{"compound": "TaIr", "space_group": "Pmma", "system": "As substitutional on Ir (AsIr) (site 1 of 2), substitution level 1/12", "method": "BLYP", "density of states within about 0.4 eV of the Fermi level [states/eV per atom]": 0.729}
{"compound": "orthorhombic copper(II) sulfide", "method": "r2SCAN+SOC", "remark": "The undoped crystal's own electrons and holes change the coefficient by 10 μV/K or more up to 10²¹ per cm³ at 300 K, up to 10²¹ at 600 K and up to 10²¹ at 900 K, and the second set's often at heavier doping and lower temperature too. Those values hang on the overlap, and on giving electrons and holes the same relaxation time. r2SCAN can close a real gap. HSE06 gives these bands no gap", "undoped conductivity over relaxation time (300 K) [×10¹⁸ per Ω m s]": 230, "undoped conductivity over relaxation time (600 K) [×10¹⁸ per Ω m s]": 230, "undoped conductivity over relaxation time (900 K) [×10¹⁸ per Ω m s]": 230}
{"compound": "Cs₂ZnGeTe₄", "space_group": "I4̄2m", "method": "HSE06", "calculated band gap [eV]": 1.4}
{"compound": "Ag₂ZnBr₄", "space_group": "I4̄", "method": "PBEsol", "remark": "without LO-TO splitting", "highest zone-center phonon [cm⁻¹]": 212}